DFT results

compound	symmetry	method	remark	result
RbAgI$_2$	Cmcm	r2SCAN+rVV10	-	unit-cell volume 636.6 Å³; number of formula units Z 4
Co$_7$Cu$_3$	P3m1	DFT-PBE	-	unit-cell volume (10 atoms) 112.2 Å³
karelianite (vanadium trioxide)	-	PET-OMat-S (machine-learned potential)	-	unit-cell volume (hexagonal axes, 30 atoms) 321.8 Å³
La$_2$AuAs$_4$	Pm	DFT-r2SCAN	-	unit-cell volume 173.8 Å³; number of formula units Z 1
CoPt$_7$Ge$_2$	Cm	SevenNet-0 (machine-learned potential)	-	unit-cell volume (20 atoms) 324.5 Å³
Lu$_6$TaBi$_2$	P-62m	DFT-r2SCAN	-	unit-cell volume 247.0 Å³; number of formula units Z 1
Nb3SnO6	P6322	DFT-r2SCAN	-	unit-cell volume (20 atoms) 282.0 Å³
CsRb$_2$CrF$_6$	Fm-3m	DFT-PBEsol	-	unit-cell volume (Z = 4) 793.6 Å³
Li2HfS3	C2/c	DFT-r2SCAN	-	unit-cell volume 421.4 Å³; number of atoms in the cell 24
S	R-3m	SCAN+rVV10	-	unit-cell volume (hexagonal axes, 6 atoms) 132.9 Å³
Zr$_4$Sb$_5$	P6$_3$/mcm	r2SCAN+rVV10	-	unit-cell volume (Z = 2) 415.4 Å³
MnRh$_2$Ga$_4$	P4/mmm	SevenNet-l3i5 (machine-learned potential)	-	unit-cell volume (Z = 1) 106.5 Å³; volume per atom 15.22 Å³
Ag$_2$HgSiSe$_4$	I-4	DFT-r2SCAN	-	unit-cell volume 414.4 Å³; number of atoms in the cell 16
PtNi$_2$Al	I-4m2	DFT-PBEsol	-	unit-cell volume (Z = 2) 98.01 Å³
Mg$_3$In$_6$SnTe$_6$I$_8$	P3m1	r2SCAN+rVV10	-	unit-cell volume 861.1 Å³; number of formula units Z 1
SrAg$_2$As$_2$	I4/mmm	r2SCAN+rVV10	-	unit-cell volume (Z = 2) 218.6 Å³
Rb$_2$AuP	Cmcm	r2SCAN+rVV10	-	unit-cell volume 484.0 Å³; number of formula units Z 4
Fe$_3$Co$_4$	R3	MACE-MPA-0 (machine-learned potential)	-	unit-cell volume (hexagonal axes) 242.2 Å³; number of formula units Z 3
KLiSe	Pnma	optPBE-vdW	-	unit-cell volume (Z = 4) 292.9 Å³; volume per atom 24.41 Å³
Li$_5$Ba$_2$Sb$_3$	R3m	HSEsol	-	unit-cell volume (hexagonal axes, Z = 3) 782.4 Å³
β-lead monoxide	-	HSE06+D3	-	unit-cell volume (8 atoms) 147.9 Å³
xenotime terbium orthophosphate	-	PBE+D3	-	unit-cell volume 292.3 Å³; number of atoms in the cell 24
HgZnSTe	R3m	PET-OMat-S (machine-learned potential)	-	unit-cell volume (hexagonal axes) 338.1 Å³; number of formula units Z 3; volume per atom 28.17 Å³
ordered AgIn$_{0.5}$Ga$_{0.5}$Te$_2$	I-4	SevenNet-l3i5 (machine-learned potential)	-	unit-cell volume 534.8 Å³; number of atoms in the cell 16; volume per atom 33.43 Å³
Ba$_2$CeMnO$_5$	Imma	r2SCAN+U	-	unit-cell volume 621.4 Å³; number of atoms in the cell 36
ZnPb$_2$Br$_5$Cl	Cm	PET-OMat-S (machine-learned potential)	-	unit-cell volume (Z = 2) 636.7 Å³; volume per atom 35.37 Å³
Cr$_2$Fe$_3$Co$_2$	Cm	MACE-MPA-0 (machine-learned potential)	doubtful: it relaxed to a cell whose proportions differ from the given one's by over 8%	unit-cell volume (14 atoms) 160.5 Å³
Fe$_5$Ir	P4/mmm	DFT-r2SCAN	-	unit-cell volume 74.13 Å³; number of atoms in the cell 6
YRu$_2$RhB$_2$	Cmmm	DFT-r2SCAN	-	unit-cell volume 156.7 Å³; number of atoms in the cell 12
Hg2PO3F	Ibam	r2SCAN+rVV10	-	unit-cell volume 967.7 Å³; number of formula units Z 8
TiTaMo$_4$	P2/m	DFT (LDA)	-	unit-cell volume (Z = 1) 92.38 Å³
AgNCO	P21/m	HSE06+D3	-	unit-cell volume 128.2 Å³; number of atoms in the cell 8